DFT results

We ran GW (G0W0 from r2SCAN) on YScAl2N4 (yttrium scandium aluminum nitride) in P2/m (+3.6% biaxial strain in the (001) plane) (remark: doubtful: the result may have an error that comes from the set-up or the analysis) and found that its calculated minimum vertical band gap is 1.877 eV.

We ran sX-LDA on CO2 (carbon dioxide) in P42/mnm (at 1.5 GPa) and found that its calculated minimum vertical band gap is 8.545 eV and its harmonic average of the effective mass of holes over crystal directions is 2.599 mₑ.

When Ba3SrNb2O9 (barium strontium niobium oxide) in P-3m1 (-3% biaxial strain in the (10-10) plane) is calculated with hybrid DFT (HSE06), the calculated minimum vertical band gap is 4.513 eV, the total energy per atom referenced to zero strain is 15.73 meV atom⁻¹ and the ⟨σ∥⟩ (tension positive) is -5.467 GPa.

When RbScTe2 (rubidium scandium telluride) in P63/mmc (on the lattice of RbYTe2) is calculated with hybrid DFT (HSE06), the calculated minimum vertical band gap is 2.400 eV.